Simulation summary

Crystal & Symmetry & System & Theory & Remark & Lattice thermal conductivity within one 100 nm grain (a) [W/(m K)] & Lattice thermal conductivity within one 100 nm grain (b) [W/(m K)] & Lattice thermal conductivity within one 100 nm grain (c) [W/(m K)] \\
\hline
Sn$_4$AuK$_3$ & Pmmn & at 300 K & r²SCAN & - & 0.32 & 0.30 & 0.87 \\
Ta$_3$GdO$_9$ & C2/m & at 600 K & r²SCAN & - & 2.2 & 3.1 & 2.3 \\
SrBiVO5 & P-1 & at 600 K & r²SCAN & - & 1.3 & 1.2 & 1.5 \\
CrAlMnO$_4$ spinel & Imma & at 300 K & r²SCAN+U & - & 13 & 15 & 12 \\
HoNaSe$_2$ & R$\bar{3}$m & at 300 K & r²SCAN+rVV10 & - & 3.9 & 3.9 & 1.2 \\
Sb2Te2S & R-3m & at 300 K & r²SCAN+rVV10 & - & 1.7 & 1.7 & 0.32 \\
TiYSi$_2$O$_7$ & C2 & at 600 K & r²SCAN+U & - & 3.7 & 2.4 & 3.1 \\
HfGa$_5$La$_3$O$_{14}$ & P321 & at 300 K & r²SCAN & - & 1.2 & 1.2 & 1.6 \\
alpha-CrPO4-type SrCo$_2$FeP$_3$O$_{12}$ & - & at 600 K & r²SCAN+U & - & 1.8 & 1.7 & 2.0 \\
Cu2Cr3TiS8 & R-3m & at 600 K & r²SCAN & metallic, and in good metals electrons carry most of the heat; the lattice part leaves out scattering by electrons, so may be too high & 2.6 & 2.6 & 2.3 \\
In$_2$BaO$_4$ & Pnma & at 300 K & r²SCAN & - & 3.2 & 6.9 & 2.6 \\
clinopyroxene NaGe$_2$VO$_6$ & - & at 300 K & r²SCAN+U & - & 3.0 & 3.2 & 4.8 \\